r2SCAN gives YSc(BO3)2 (R-3) (remark: without LO-TO splitting) a highest optical phonon frequency at Γ of 1241 cm⁻¹.

HSE06 predicts that tetragonal Br<sub>5</sub>Cs<sub>2</sub>Ni (#123) has a net magnetic moment μ of 0.00 μB/atom.